Simulation summary

DFT (r2SCAN) predicts that Ta₂VMn [P4/mmm] has a unit cell volume of 59.72 Å³ and a number of atoms in the cell of 4. MACE-MPA-0 (machine-learned potential) gives Mo₃Pt₃Co₂ [Pmm2] a unit-cell volume of 115.4 Å³ and a number of atoms in the cell of 8. DFT (PBE) gives HfZrNbN₃ [I4mm] a unit cell volume of 138.8 Å³ and a number of formula units Z of 2. DFT (r2SCAN) gives In₅Ga₃P₃Sb₅ [Pm] a unit cell volume (16 atoms) of 466.0 Å³. DFT (PBE) predicts that Sn3Si7 [Imm2] has a cell volume V of 494.0 Å³ and a number of atoms in the cell of 20. DFT (PBEsol) gives TiMoN₂ [P6̄m2] a conventional cell volume (4 atoms) of 38.00 Å³. DFT (PBEsol) predicts that CrMnRu₂ [C2/m] has a cell volume (8 atoms) of 102.4 Å³. DFT (LDA) predicts that La₂Ni₂AsP [P6̄m2] has a cell volume V (6 atoms) of 112.9 Å³.